Simulation summary

HfEuS3 (Pnma), T = 300 K
functional: r²SCAN
lattice thermal conductivity: 2.4 W/(m K)
isotopically pure lattice thermal conductivity: 2.4 W/(m K)
lattice thermal conductivity in 100 nm grains: 1.8 W/(m K)
lattice thermal diffusivity: 1.4 mm²/s
isochoric heat capacity: 1.70 MJ/(m³ K)
heat capacity weighted anharmonic linewidth percent of frequency: 2.4

GaCu2CaSi (I4mm)
functional: PET-OMat-S (machine-learned potential)
volume: 17.2 Å³ per atom

melt-quenched amorphous Sn0.45In0.42Zn0.13O1.66
functional: r2SCAN+rVV10
remark: a learned potential made the glass
Cahill-Pohl minimum thermal conductivity at 300 K: 0.92 W/(m K)
Cahill-Pohl minimum thermal conductivity at high temperature: 1.0 W/(m K)
longitudinal speed of sound: 5.16 km/s
transverse speed of sound: 2.50 km/s

Al2B3O8H (Fmm2)
functional: r²SCAN
formation energy: -2.63 eV per atom